Simulation summary

formula & space group & system & functional & remark & result \\
\hline
perovskite CaRhO₃ & - & - & r2SCAN & - & density of states at the Fermi level 0.35 per eV per atom \\
amorphous Ge10As5Te85 & - & - & r²SCAN+rVV10 & a learned potential made the glass; this method failed its lab check; its conductivities tend to be low & Allen–Feldman thermal conductivity κ_AF at T = 100 K 0.119 W/(m·K); Allen–Feldman thermal conductivity κ_AF at T = 150 K 0.123 W/(m·K); Allen–Feldman thermal conductivity κ_AF at T = 200 K 0.124 W/(m·K); Allen–Feldman thermal conductivity κ_AF at T = 250 K 0.125 W/(m·K); Allen–Feldman thermal conductivity κ_AF at T = 400 K 0.125 W/(m·K); Allen–Feldman thermal conductivity κ_AF at T = 500 K 0.126 W/(m·K) \\
Ta2FeRu5B2 & P4/mbm & - & r2SCAN & - & shear modulus μ 157 GPa; elastic modulus 398 GPa; transverse contraction ratio 0.27; D_calc 12.4 g/cc; bulk modulus of elasticity 290 GPa; elastic anisotropy index Aᵁ 0.02 \\
K₄Ce₃HfS₈ & R3̄m & - & r²SCAN+rVV10 & - & net magnetic moment μ 0.08 μB/atom \\
Ba2ZnP2 & Cmc21 & - & r²SCAN+rVV10 & - & electron effective mass along c 0.36 m_0; electron effective mass along [100] 0.46 m_0; conduction-band effective mass along b 1.9 m_0 \\
SrCu₂GeSe₄ & I222 & - & r²SCAN+rVV10 & - & elongation of the Wulff shape 1.39; equilibrium morphology flatness 1.21; percentage of total facet area from the dominant form in the equilibrium morphology 27 %; Wulff-shape surface energy Σγ_hkl A_hkl/ΣA_hkl 0.49 J/m^2; energy of formation of a 5 nm nanocrystal -0.666 eV atom⁻¹; ECS sphericity 0.92 \\
Ba₆N₃ClF₂ & P3̄m1 & - & r²SCAN with spin–orbit coupling & - & VB spin splitting 0.00 meV; VB spin-splitting coefficient α 0.00 eV Å; SOC-induced conduction-band spin splitting 0.00 meV; conduction-band spin-splitting coefficient α 0.00 eV Å \\
MgAl₂Se₄ & R3̄m & sheet, 2-layer stack & HLE17 & - & CBM depth below vacuum 4.49 eV \\
CrMn2Ni & P4/mmm & +0.75% uniaxial strain along [100] & optB88-vdW & doubtful & DOS within ~0.2 eV of E_F 0.961 states/eV per atom; average band velocity magnitude at E_F 2.228 10⁵ m/s; spin polarisation near the Fermi level -18.85 %; maximum local spin moment 3.105 μB \\
Sr2CdO3 & Immm & - & r2SCAN & - & computed largest gap near E_F 2.429 eV; computed E_LUMO − E_HOMO 2.429 eV \\
HfVFe & Imma & - & r2SCAN & - & computed band gap E_g 0.00 eV \\
Mg₂TiSiN₄ & Pmc2₁ & - & vdW-DF-cx & - & m_e* 3.44 m_0 \\